Simulation summary

KNaTiO3 [C2/c] / HSE / calculated min. direct gap: 5.52 eV / ρ: 3.04 g cm⁻³ / ΔE vs. competing phases: -31 meV/atom
Rb2WO4 (dirubidium tungstate) [Fddd, No. 70] / HSE / calculated min. direct gap: 6.09 eV
RbWOCl5 [P1, No. 1] / HSE / calculated min. direct gap: 2.50 eV
Ba3GeN3H [P-6m2, No. 187] / HSE / calculated min. direct gap: 1.37 eV / ρ: 5.71 g cm⁻³ / ΔE vs. competing phases: 295 meV/atom
Ba2PrNbO6 [P2_1/c, No. 14] / r2SCANh (remark: 4f levels left out) / calculated min. direct gap: 4.45 eV
RbSnSb [Imm2] / HSEsol / calculated min. direct gap: 0.62 eV / ρ: 5.10 g cm⁻³
Li3SbS4 (lithium tetrathioantimonate) [I-42m, No. 121] / HSE / calculated min. direct gap: 3.44 eV / ρ: 2.58 g cm⁻³ / ΔE vs. competing phases: 5 meV/atom
Li2PbSiO4 [I-42m, No. 121] / r²SCAN / calculated min. direct gap: 3.88 eV
CaThAs2 [R-3m, No. 166] / HSE / calculated min. direct gap: 1.26 eV / ρ: 6.39 g cm⁻³ / ΔE vs. competing phases: -50 meV/atom
CdGa2Se2S2 [R-3m, No. 166] / HSE06+D3 / calculated min. direct gap: 1.84 eV / ρ: 4.96 g cm⁻³ / ΔE vs. competing phases: 45 meV/atom
LiSbS2 [Cc, No. 9] / HSE / calculated min. direct gap: 0.42 eV
CsGaH4 [Pnma, No. 62] / r²SCAN / calculated min. direct gap: 5.48 eV
K2Zn(SeO3)2 [R-3m, No. 166] / HSE / calculated min. direct gap: 5.99 eV
NaAs4O6Br [C2/m] / r2SCAN+rVV10 / calculated min. direct gap: 3.78 eV
Y6PtI10 [P-1, No. 2] / HSE / calculated min. direct gap: 1.22 eV
HfTi2Se2S4 [Cm, No. 8] / HSE / calculated min. direct gap: 0.83 eV
IrVO4 [Pnc2, No. 30] / HSE / calculated min. direct gap: 0.84 eV
LaAsTe [Pnma, No. 62] / HSE / calculated min. direct gap: 0.46 eV
KTeO3 [Fm-3m, No. 225] / HSE / calculated min. direct gap: 2.06 eV
SrCoO2 [P3121] / r2SCAN+U / calculated min. direct gap: 1.91 eV
Cs2GeBr6 [Fm-3m, No. 225] / HSEsol / calculated min. direct gap: 1.99 eV / ρ: 4.46 g cm⁻³ / ΔE vs. competing phases: -10 meV/atom
ordered Sn0.5Ge0.5Te [R3m, No. 160] / HSE / calculated min. direct gap: 0.76 eV
Rb2CuAuBr6 [C2/m, No. 12] / HSEsol / calculated min. direct gap: 1.36 eV / bandgap calculated with spin–orbit coupling (SOC): 1.32 eV / ρ: 4.79 g cm⁻³ / ΔE vs. competing phases: 0 meV/atom
LiHgMoO4 [P-1, No. 2] / HSE / calculated min. direct gap: 3.68 eV